Crystal; Symmetry; Case; Method; Remark; Result
beta-Li₃TaO₄; -; Taᵢ; r²SCAN with HSE06 band edges; -; "N_unpaired (q = +5) 0.00; N_unpaired (q = +3) 0.00; N_unpaired (q = +2) 1; N_unpaired (q = +1) 0.00; N_unpaired (q = 0) 1; N_unpaired (q = -1) 0.00"
Sr₄Hf₃SnO₁₂; P-1, No. 2; Al_Hf, Wyckoff site 1a, x = 0, y = 0, z = 0; r²SCAN with HSE06 band edges; further charges may be stable; "N_unpaired (q = 0) 1; N_unpaired (q = -1) 0.00"
BaV₈O₂₁; P-1, No. 2; Va_Ba; r²SCAN with HSE06 band edges; further charges may be stable; "N_unpaired (q = +2) 2; N_unpaired (q = -2) 0.00"
NaPbB₅O₉; P2₁/c, No. 14; Be_B, crystallographic site 4e, x/a = 0.33, y/b = 0.11, z/c = 0.73; r²SCAN with HSE06 band edges; -; "N_unpaired (q = +1) 0.00; N_unpaired (q = 0) 1; N_unpaired (q = -1) 0.00"
Ti₃Sn₇O₂₀; Cmmm, No. 65; Al_Sn, 2c site (0.5, 0, 0.5); r²SCAN with HSE06 band edges; further charges may be stable; "N_unpaired (q = 0) 1; N_unpaired (q = -1) 0.00"
Ba2Bi2O7; Imma; Mn on Bi's site, site 4b at 0 0 0.5; r²SCAN with HSE06 band edges; further charges may be stable; "N_unpaired (q = +2) 2; N_unpaired (q = +1) 1"
SrMgGe; Pnma, No. 62; N_Ge; r²SCAN with HSE06 band edges; -; "N_unpaired (q = +1) 0.00; N_unpaired (q = 0) 1"
Li₂HPO₃·H₂O; P2₁/c, No. 14; Va_Li, crystallographic site 4e, x/a = 0.31, y/b = 0.16, z/c = 0.44; r²SCAN+rVV10 with HSE06 band edges; further charges may be stable; "N_unpaired (q = 0) 1; N_unpaired (q = -1) 0.00"
RbHSO₄; Pc, No. 7; Rbᵢ; r²SCAN with HSE06 band edges; further charges may be stable; "N_unpaired (q = +1) 0.00; N_unpaired (q = 0) 1"
Cs₂I₄O₁₁; P2₁/c, No. 14; C_O, crystallographic site 4e, x/a = 0.06, y/b = 0.75, z/c = 0.72; r²SCAN with HSE06 band edges; -; "N_unpaired (q = +4) 0.00; N_unpaired (q = +2) 0.00; N_unpaired (q = +1) 1; N_unpaired (q = 0) 0.00; N_unpaired (q = -1) 1; N_unpaired (q = -2) 0.00"
CdGeN2; I-42d; Cd vacancy; r²SCAN with HSE06 band edges; -; "N_unpaired (q = -1) 1; N_unpaired (q = -2) 0.00"
CaAlSiO₄F; C2/c, No. 15; Va_Al; r²SCAN with HSE06 band edges; further charges may be stable; "N_unpaired (q = +1) 2; N_unpaired (q = 0) 1; N_unpaired (q = -2) 1; N_unpaired (q = -3) 0.00"
K₂Zr(BO₃)₂; R-3m, No. 166; Ba_K; r²SCAN with HSE06 band edges; further charges may be stable; "N_unpaired (q = +1) 0.00; N_unpaired (q = 0) 1"
hexagonal Li₂O₂; -; F_O; r²SCAN with HSE06 band edges; further charges may be stable; "N_unpaired (q = 0) 1; N_unpaired (q = -1) 0.00"
Pb₂(BO₃)Br; P321, No. 150; Oᵢ; r²SCAN with HSE06 band edges; further charges may be stable; "N_unpaired (q = 0) 0.00; N_unpaired (q = -1) 1; N_unpaired (q = -2) 0.00"
Bi₃Al₅O₁₂; Ia-3d, No. 230; Va_Bi; r²SCAN with HSE06 band edges; further charges may be stable; "N_unpaired (q = -2) 1; N_unpaired (q = -3) 0.00"
rhombohedral BS; -; N_S; r²SCAN+rVV10 with HSE06 band edges; -; "N_unpaired (q = 0) 1; N_unpaired (q = -1) 0.00"
CuMg₂AlSe₄; I-42m, No. 121; Li_Mg; r²SCAN with HSE06 band edges; -; "N_unpaired (q = 0) 1; N_unpaired (q = -1) 0.00"
BaPd(SO₄)₂; C2/m, No. 12; Hᵢ; r²SCAN with HSE06 band edges; -; "N_unpaired (q = +1) 0.00; N_unpaired (q = 0) 1; N_unpaired (q = -1) 0.00"
La₃CuO₂S₃; Pnma, No. 62; S_O, 4c site (0.23, 0.25, 0.99); r²SCAN with HSE06 band edges; -; "N_unpaired (q = +1) 1; N_unpaired (q = 0) 0.00"
Ag₂MgSnS₄; P-42m, No. 111; vanadium dopant on a tin site; r²SCAN with HSE06 band edges; -; "N_unpaired (q = +1) 0.00; N_unpaired (q = 0) 1; N_unpaired (q = -1) 2"
stibiocolumbite (NbSbO₄); -; Ti_Nb; r²SCAN with HSE06 band edges; -; "N_unpaired (q = +1) 0.00; N_unpaired (q = 0) 1; N_unpaired (q = -1) 0.00"
2H-MoS2; P63/mmc; interstitial Mo; r²SCAN+rVV10 with HSE06 band edges; further charges may be stable; "N_unpaired (q = +3) 3; N_unpaired (q = +2) 2; N_unpaired (q = +1) 1; N_unpaired (q = -1) 1; N_unpaired (q = -2) 0.00"
orthorhombic LaGaO3; Pnma; Ga vacancy; r²SCAN with HSE06 band edges; further charges may be stable; "N_unpaired (q = +1) 0.00; N_unpaired (q = -2) 1; N_unpaired (q = -3) 0.00"